First-principles data

r2SCAN+rVV10 predicts that rhombohedral SSb<sub>4</sub>Tl<sub>2</sub> (R-3m, #166) has a volume of the conventional unit cell (hexagonal axes, 21 atoms) of 640.5 Å³. DFT (r2SCAN) predicts that hexagonal Al<sub>3</sub>CuHf<sub>3</sub>IrRh (P-6, #174) has a volume of the conventional unit cell (9 atoms) of 149.7 Å³ and a volume per atom of 16.63 Å³. DFT (PBEsol) gives tetragonal NbO<sub>6</sub>Sr<sub>2</sub>Ti (P4/mmm, #123) a volume of the conventional unit cell of 124.1 Å³ and a number of formula units Z of 1. DFT (r2SCAN) gives cubic As<sub>27</sub>Ga<sub>26</sub>Pd (F-43m, #216) a volume of the conventional unit cell of 4912 Å³ and a number of atoms in the cell of 216. HISS+SOC gives tetragonal Au<sub>4</sub>In (I4/m, #87) a volume of the conventional unit cell of 179.0 Å³ and a number of atoms in the cell of 10. PET-MAD-S 1.6 (machine-learned potential) gives tetragonal Ge<sub>2</sub>W (I4/mmm, #139) a volume of the conventional unit cell of 90.12 Å³ and a number of formula units Z of 2. DFT (r2SCAN) gives tetragonal Ag<sub>4</sub>F<sub>5</sub>Pd (I4/m, #87) a volume of the conventional unit cell (20 atoms) of 293.6 Å³. rev-vdW-DF2 predicts that orthorhombic AsAuF<sub>4</sub> (Cmmm, #65) has a volume of the conventional unit cell of 199.5 Å³, a number of formula units Z of 2 and a volume per atom of 16.62 Å³.